## A-type dysprosium oxide (Dy2O3)
r²SCAN, harmonic, at constant volume results
harmonic phonon specific heat C_ph at 298 K using the r2SCAN functional: 101.5 J/(mol K)
measured: Dy2O3 (Mn2O3 type, Ia-3): heat capacity 115.6 J/(mol K) (298 K)

## rhombohedral LuHfN2 in R-3m
r²SCAN, harmonic, at constant volume results
harmonic phonon specific heat C_ph at 298 K using the r2SCAN functional: 79.6 J/(mol K)

## ThMgSbN in P4/nmm
r²SCAN, harmonic, at constant volume results
harmonic phonon specific heat C_ph at 298 K using the r2SCAN functional: 88.4 J/(mol K)

## cubic yttrium oxyfluoride (YOF) in F-43m
r²SCAN, harmonic, at constant volume results
harmonic phonon specific heat C_ph at 298 K using the r2SCAN functional: 61.5 J/(mol K)

## cristobalite-type boron arsenate (BAsO4)
r²SCAN+rVV10, harmonic, at constant volume results
harmonic phonon specific heat C_ph at 298 K using the r2SCAN functional: 86.4 J/(mol K)

## monoclinic Lu3MgZrN5 in Cm, element: Mg
r²SCAN, harmonic, at constant volume results
harmonic phonon specific heat C_ph at 298 K using the r2SCAN functional: 200 J/(mol K)

## orthorhombic KHf2Se4 in Cmcm
r²SCAN+rVV10, harmonic, at constant volume results
harmonic phonon specific heat C_ph at 298 K using the r2SCAN functional: 168.0 J/(mol K)

## BeGe20Si10N40 in Pm
r²SCAN, harmonic, at constant volume results
harmonic phonon specific heat C_ph at 298 K using the r2SCAN functional: 1086 J/(mol K)